Simulation summary

Formula & Space group & System & Method & Result \\
\hline
beta-gallium(III) oxide & C2/m & (S_O + O_i) complex & HSE06 & metastable (0/+1) level relative to the valence band maximum 1.94 eV; metastable (0/+1) level's depth below the conduction band minimum 2.24 eV; metastable (-2/-1) level relative to the valence band maximum 3.10 eV; metastable (-2/-1) level's depth below the conduction band minimum 1.08 eV \\
wurtzite AlN & P63mc & Ge on Al's site next to S on N's site & r²SCAN & metastable (+1/+2) level relative to the valence band maximum 3.24 eV; metastable (0/+1) level relative to the valence band maximum 3.30 eV \\
CaF2 & Fm-3m & La on Ca's site next to O on F's site & r²SCAN & metastable (-1/0) level relative to the valence band maximum 8.12 eV \\
alpha-quartz silicon dioxide & - & (S_O + F_i) complex & PBE0 & metastable (+1/+2) level relative to the valence band maximum 0.49 eV \\